Computed values

According to r2SCAN+rVV10, buckhornite (Pb2BiAuTe2S3) has a visible light transmittance of a 10 nm film of 31 %, a bandwidth of hyperbolic dispersion of 0.22 eV and a ⟨ε_2^inter⟩ (800–2500 nm) of 8.7.
According to DFT (r2SCAN), YbCuSi (P63/mmc) has a visible light transmittance of a 10 nm film of 39 %, a bandwidth of hyperbolic dispersion of 0.00 eV and a ⟨ε_2^inter⟩ (800–2500 nm) of 40.
At the DFT (r2SCAN) level, rhombohedral Pd4InAl3 (No. 166) shows a visible light transmittance of a 10 nm film of 67 %, a bandwidth of hyperbolic dispersion of 0.00 eV and a ⟨ε_2^inter⟩ (800–2500 nm) of 5.8.
According to DFT (r2SCAN), CuS2 (R-3m) has a visible light transmittance of a 10 nm film of 81 %, a bandwidth of hyperbolic dispersion of 0.11 eV and a ⟨ε_2^inter⟩ (800–2500 nm) of 9.2.
At the DFT (r2SCAN) level, Ba3Sr3Au4 (Amm2) shows a visible light transmittance of a 10 nm film of 48 %, a bandwidth of hyperbolic dispersion of 0.00 eV and a ⟨ε_2^inter⟩ (800–2500 nm) of 36.
At the DFT (r2SCAN) level, hexagonal SrCu2Al (No. 194) shows a visible light transmittance of a 10 nm film of 49 %, a bandwidth of hyperbolic dispersion of 0.01 eV and a ⟨ε_2^inter⟩ (800–2500 nm) of 16.
According to r2SCAN+rVV10, K2NaSnAs2 (Ibam) has a visible light transmittance of a 10 nm film of 52 %, a bandwidth of hyperbolic dispersion of 0.29 eV and a ⟨ε_2^inter⟩ (800–2500 nm) of 2.4.